First-principles data

PET-OMat-S+D3(BJ) (machine-learned potential) gives a sheet of AsSeCl (C2/m) (3 layers) a cleavage energy E_cl of 0.3 J/m^2.